diamond cubic Si (space group Fd-3m), Bi on a lattice site paired with Zn on a lattice site | hybrid DFT (HSE06) | (0/−) thermodynamic transition level above the valence band edge: 0.29 eV | (0/−) thermodynamic transition level below the conduction band edge: 0.86 eV
ZrHf3O8 (space group I-42m), Zr self-interstitial | hybrid DFT (HSE06) (remark: further charges may be stable) | (+/0) thermodynamic transition level above the valence band edge: 4.57 eV | (+/0) thermodynamic transition level below the conduction band edge: 1.61 eV
WY6O12 (space group R-3), Y self-interstitial | hybrid DFT (HSE06) (remark: further charges may be stable) | (3+/2+) thermodynamic transition level above the valence band edge: 2.84 eV | (3+/2+) thermodynamic transition level below the conduction band edge: 1.69 eV | (2+/+) thermodynamic transition level above the valence band edge: 3.64 eV | (2+/+) thermodynamic transition level below the conduction band edge: 0.89 eV
Ag2CdSiS4 (space group Pmn21), Si vacancy | r²SCAN with HSE06 band edges (remark: further charges may be stable) | (2−/3−) thermodynamic transition level above the valence band edge: 1.69 eV | (2−/3−) thermodynamic transition level below the conduction band edge: 0.51 eV | (3−/4−) thermodynamic transition level above the valence band edge: 1.96 eV | (3−/4−) thermodynamic transition level below the conduction band edge: 0.25 eV